Calculated properties

compound; space group; theory; permittivity at 633 nm (ε1); permittivity at 633 nm (ε2)
Sc2SbO; Pmmn; DFT (r2SCAN); 5.6; 9.1
VMnCoIr; Pmmm; DFT (r2SCAN); 11; 29
TiCuGa2; P4/mmm; DFT (r2SCAN); 7.6; 17
CaAu2Al4Si; P4/nmm; DFT (r2SCAN); 4.4; 14